Calculated properties

hexagonal ErPdGe (P6̄2m, No. 189) was studied in DFT-PBE (remark: 4f moments left out), where its total magnetic moment per atom equals 0.00 μ_B/atom.

Within DFT-PBEsol, hexagonal LaCdZn (P6̄m2, No. 187) is found to have a total magnetic moment per atom of 0.00 μ_B/atom.

hexagonal EuYbGa₄ (P6̄m2, No. 187) was studied in DFT-r2SCAN, where its total magnetic moment per atom equals 0.00 μ_B/atom.

Within DFT-r2SCAN, trigonal Th₂N₂S (P3̄m1, No. 164) is found to have a total magnetic moment per atom of 0.00 μ_B/atom.

Within DFT-r2SCAN, tetragonal RaIr₄B₄ (P4₂/n, No. 86) is found to have a total magnetic moment per atom of 0.00 μ_B/atom.

Within DFT-r2SCAN, tetragonal Mn₆FeAlSi₂ (I4/m, No. 87) is found to have a total magnetic moment per atom of 0.42 μ_B/atom.

Within r²SCAN+rVV10, NaBiS2 (R-3m) is found to have a total magnetic moment per atom of 0.00 μ_B/atom.

orthorhombic Sc₉Cl₁₁ (Amm2, No. 38) was studied in DFT-r2SCAN, where its total magnetic moment per atom equals 0.02 μ_B/atom.

Within DFT-r2SCAN, monoclinic Na₃H(OH)₂ (C2/m, No. 12) is found to have a total magnetic moment per atom of 0.00 μ_B/atom.

Within DFT-PBE, hexagonal MoNi₃B₄ (P6₃/m, No. 176) is found to have a total magnetic moment per atom of 0.00 μ_B/atom.

Lu4Ir7Si6 (Im-3m) was studied in DFT-r2SCAN, where its total magnetic moment per atom equals 0.00 μ_B/atom.

tetragonal BaAg₂Hg₂S₄ (P4/nbm, No. 125) was studied in r²SCAN+rVV10, where its total magnetic moment per atom equals 0.00 μ_B/atom.

Within DFT-r2SCAN, tetragonal YAlSi (I4₁md, No. 109) is found to have a total magnetic moment per atom of 0.00 μ_B/atom.

tetragonal PdGa₅ (I4/mcm, No. 140) was studied in DFT-r2SCAN, where its total magnetic moment per atom equals 0.00 μ_B/atom.

cubic inverse perovskite Ca₃GeO was studied in DFT-PBE, where its total magnetic moment per atom equals 0.00 μ_B/atom.

Within DFT-HSE06, monoclinic LiSbS₂ (C2/c, No. 15) is found to have a total magnetic moment per atom of 0.00 μ_B/atom.